First-principles data

Within HSE06 hybrid DFT, trigonal RuAu (P-3m1, trigonal) is found to have an average DOS within approximately ±0.2 eV of the Fermi level of 0.524 states/eV per atom, a mean Fermi speed of 6.906 10⁵ m/s, an isotropic shear modulus μ (Hill approximation) of 66.76 GPa, a VRH Young's modulus of 180.5 GPa, a second-order elastic constant C11 of 411.5 GPa and a second-order elastic constant C12 of 171.5 GPa.